Calculated properties

With HSE06 hybrid DFT, we obtain for the (110) surface of alpha-SnF2 (C2/c) (ending in Sn over F and SnF3, from the bulk band edges) a valence band maximum below the vacuum level of 5.92 eV.
With r2SCAN with HSE06 band edges, we obtain for the F_O defect in xenotime-type ScAsO₄ a zero-phonon energy for hole capture at a centre of charge -1 of 3.33 eV, a lattice relaxation energy for hole capture by the -1 charge state of 1.39 eV, a ⟨ħω⟩ (h⁺ capture, initial q = -1) of 57 meV, a Huang–Rhys factor S (lower bound, hole capture, q = -1) of 24.3, a classical activation energy for non-radiative capture of a hole by the defect with charge -1 of 0.68 eV and a PL peak position for radiative hole capture by the -1 charge state of 1.94 eV.
With DFT (PBEsol), we obtain for the Ni-Cu-Zn-Al compound NiCuZnAl (F4̄3m, cubic) (fixed PdCuZnAl cell) a near-Fermi-level density of states (DOS, window half-width ≈ 0.2 eV) of 0.360 states/eV per atom, an average band velocity magnitude at EF of 8.831 10⁵ m/s and a maximum site-projected spin moment of 0.000 μB.
Calculations on Cu6AuAl (P-6m2) with r2SCAN meta-GGA yield an unscreened Drude plasma energy of 6.85 eV, an unscreened plasma energy (minimum over polarisation directions) of 6.41 eV, a lowest plasmon frequency of 11.37 eV, a plasmonic quality factor −ε1/ε2 at 633 nm of 1.5, a fraction of incident sunlight absorbed by an opaque specimen of 23 % and a T_lum (film thickness 10 nm) of 34 %.